First-principles data

FrAu (space group Cmcm) / DFT (r2SCAN) / gold 5d occupation number per atom 9.9 / occupied Au 5d band centre relative to E$_{F}$ -3.39 eV
AgPSe$_{3}$F$_{6}$ (space group C2/m), mobile electrons / r2SCAN+SOC / (PF/τ)_max (300 K) 5.7 ×10¹⁰ W/(m K² s) / (PF/τ)_max (600 K) 7.3 ×10¹⁰ W/(m K² s) / (PF/τ)_max (900 K) 8.3 ×10¹⁰ W/(m K² s)
Pd$_{7}$In$_{3}$ (space group C2/m) / DFT (r2SCAN) / stiffness matrix element C$_{11}$ 229 GPa / stiffness matrix element C$_{12}$ 133 GPa / stiffness matrix element C$_{13}$ 103 GPa / stiffness matrix element C$_{22}$ 202 GPa / stiffness matrix element C$_{23}$ 127 GPa / stiffness matrix element C$_{33}$ 217 GPa
HgCoBr$_{4}$ (space group P-42c) / r2SCAN+U+rVV10 / hole effective density of states (Nv) at 300 K 2.9e+19 cm^-3 / separation of the two highest valence bands in the VBM spin channel 0.00 eV / E$_{VBM}$ − E$_{VBM}$(opposite spin) 0.07 eV
dichromium boride (Cr$_{2}$B) (space group I4/mcm), Mn as a dilute alloying solute / DFT (r2SCAN) (remark: it replaces Cr; with a chemical potential of 0.0 eV for the replaced atom) / enthalpy of solution from the pure element -0.03 eV
Si$_{x}$Cr$_{1-x}$Se$_{2}$ (x = 0.875) (space group P2$_{1}$/c), random solid solution / r2SCAN+rVV10 / average Si–Se nearest-neighbor distance 2.29 Å / average Cr–Se nearest-neighbor distance 2.33 Å
CSi$_{7}$ (space group P-4m2), +3% uniaxial strain along [110] / MEAM (force field) / strain energy E$_{s}$ 6.562 meV atom⁻¹ / σ$_{uniaxial}$ (tensile > 0) 4.048 GPa
wurtzite beryllium monoxide / r2SCAN+rVV10 / bulk elastic modulus 228 GPa; vs measured: bulk modulus = 240 GPa